Simulation summary

r²SCAN+rVV10 predicts that a 2D sheet of WSTe has an E_vac − E_CBM of 3.80 eV. DFT-HSE06 predicts that the (010) surface plane of triclinic SrCaYBiO6 [P-1, triclinic] (O termination above O and SrO, from the bulk band edges) has an E_vac − E_CBM of 3.52 eV. r²SCAN+rVV10 gives the (102) surface plane of tetragonal CdIn2SiAs4 [I-42m, tetragonal] (As termination above CdIn2SiAs2, from the bulk band edges) an E_vac − E_CBM of 4.59 eV. HSE06+D3 gives a 2D sheet of monoclinic Ga4TeS3 [Cm, monoclinic] (2 ML) (remark: doubtful) an E_vac − E_CBM of 3.35 eV.